{"compound": "Ce₂NCl₂F", "space_group": "Ibam", "method": "DFT-HSE06", "calculated minimum direct energy gap [eV]": 3.12}
{"compound": "ZnCdSe₂", "space_group": "P3m1", "system": "at 300 K", "method": "r²SCAN+rVV10", "single-grain lattice thermal conductivity κ_l (a axis, 100 nm grain) [W m⁻¹ K⁻¹]": 3.4, "b-axis lattice thermal conductivity of a single 100 nm grain [W m⁻¹ K⁻¹]": 3.4, "intragrain lattice thermal conductivity along c for a grain size of 100 nm [W m⁻¹ K⁻¹]": 2.5}
{"compound": "CuErBaS₃(011) slab", "space_group": "Cmcm", "method": "r²SCAN+rVV10", "surface formation energy [J/m2]": 0.75}
{"compound": "AlInZnSe₄", "space_group": "I4̄", "method": "ensemble Monte Carlo (on r²SCAN's valleys corrected by HSE06)", "average electron transit velocity for the first 50 nm traveled in a 20 kV/cm field [10⁷ cm/s]": 0.73, "electron drift velocity v_d at E = 20 kV/cm [10⁷ cm/s]": 0.885}